First-principles data

TiMo2S5Se (P3m1)
functional: DFT (LDA)
remark: doubtful: it includes the strain energy of another functional's geometry
E_form: -1.10 eV per atom

CaIr2Si2 (P4/nmm)
functional: DFT (r2SCAN)
E_form: -0.97 eV per atom